Simulation summary

When TaSe2 (space group P-6m2) is calculated with rev-vdW-DF2, the volume of the conventional unit cell (Z = 4) is 262.3 Å³.
When Cr3NiP4 (space group No. 2) is calculated with PET-OMat-S (machine-learned potential) (remark: not the ground state), the unit cell volume (16 atoms) is 197.9 Å³ and the volume per atom is 12.37 Å³.
When Sr6AlSb2 (space group No. 189) is calculated with PET-OMat-S (machine-learned potential), the unit-cell volume is 343.3 Å³ and the number of formula units Z is 1.
When PbGe7O16 (space group No. 1) is calculated with DFT (r2SCAN), the conventional cell volume (48 atoms) is 736.3 Å³ and the volume per atom is 15.34 Å³.